Calculated properties

r2SCAN predicts that Al2GeLa2S8 (Cmc2_1, orthorhombic) (300 K) has a κ_L along a in a single 100 nm grain of 1.4 W/mK, a b-axis lattice thermal conductivity of a single 100 nm grain of 1.6 W/mK and an intragranular κ_lat along the c axis (grain size 100 nm) of 0.92 W/mK. r2SCAN gives monoclinic O7P2Si (P2_1/c, monoclinic) (600 K) a κ_L along a in a single 100 nm grain of 5.1 W/mK, a b-axis lattice thermal conductivity of a single 100 nm grain of 3.4 W/mK and an intragranular κ_lat along the c axis (grain size 100 nm) of 4.6 W/mK. r2SCAN predicts that B6O18Sr7Zr (R-3, rhombohedral) (300 K) has a κ_L along a in a single 100 nm grain of 0.91 W/mK, a b-axis lattice thermal conductivity of a single 100 nm grain of 0.91 W/mK and an intragranular κ_lat along the c axis (grain size 100 nm) of 1.2 W/mK. r²SCAN+rVV10 predicts that Al2SSe2 (Imm2, orthorhombic) (600 K) has a κ_L along a in a single 100 nm grain of 6.3 W/mK, a b-axis lattice thermal conductivity of a single 100 nm grain of 3.2 W/mK and an intragranular κ_lat along the c axis (grain size 100 nm) of 2.8 W/mK.